amorphous Ge24Se65Te11
functional: r2SCAN with HSE06's shift
remark: a learned potential made the glass
n (λ = 1550 nm): 2.633

amorphous Sn10Te70Se20
functional: r2SCAN with HSE06's shift
remark: a learned potential made the glass
n (λ = 1550 nm): 4.764

amorphous Sb42Se58
functional: r2SCAN with HSE06's shift
remark: a learned potential made the glass
n (λ = 1550 nm): 3.423

amorphous Sb34Ga19Te47
functional: r2SCAN with HSE06's shift
remark: a learned potential made the glass
n (λ = 1550 nm): 4.705

amorphous Ge21Se68Te11
functional: r2SCAN with HSE06's shift
remark: a learned potential made the glass
n (λ = 1550 nm): 2.635

amorphous Ge17S51Te32
functional: r2SCAN with HSE06's shift
remark: a learned potential made the glass
n (λ = 1550 nm): 2.825

amorphous As7Se93
functional: r2SCAN with HSE06's shift
remark: a learned potential made the glass
n (λ = 1550 nm): 2.621

amorphous Ge7Te65Se28
functional: r2SCAN with HSE06's shift
remark: a learned potential made the glass
n (λ = 1550 nm): 4.256

amorphous Sb34Ge28Te38
functional: r2SCAN with HSE06's shift
remark: a learned potential made the glass
n (λ = 1550 nm): 5.272